First-principles data

[PBEsol] Cd3SSe2 [P3m1]: unit cell volume = 162.4 Å³, number of atoms in the cell = 6, volume per atom = 27.07 Å³
[r2SCAN+rVV10] ThCaI6 [P-31c]: unit cell volume = 692.8 Å³, number of atoms in the cell = 16, volume per atom = 43.30 Å³
[MS2] Pb2RbCl5 [P21/c]: cell volume = 907.8 Å³, number of atoms in the cell = 32, volume per atom = 28.37 Å³
[r2SCAN] In3Pt2PdLa3 [P-62m]: unit cell volume = 216.5 Å³, number of formula units Z = 1
[PBEsol+D3(BJ)] GaAl5P3As3 [P3m1]: unit cell volume = 254.2 Å³, number of formula units Z = 1, volume per atom = 21.18 Å³
[PBEsol] BaSrAlNbO6 [F-43m]: unit cell volume = 486.7 Å³, number of formula units Z = 4
[PW91] Sn4Ni3Au [P2/m]: unit cell volume (8 atoms) = 152.5 Å³
[MACE-MPA-0+D3(BJ) (machine-learned potential)] Sr2BaO3 [Immm]: unit cell volume = 221.9 Å³, number of atoms in the cell = 12
[mBEEF] nickel diantimonide [Pnnm]: unit cell volume (Z = 2) = 122.6 Å³
[r2SCAN] cubic gallium(III) antimonide: unit-cell volume (Z = 4) = 230.6 Å³
[HSE06] Mo3Co2NiSi3 [P3m1]: volume of the conventional unit cell (9 atoms) = 125.1 Å³
[PBEsol] Ir5Ru4 [I4/mmm]: unit cell volume = 247.0 Å³, number of atoms in the cell = 18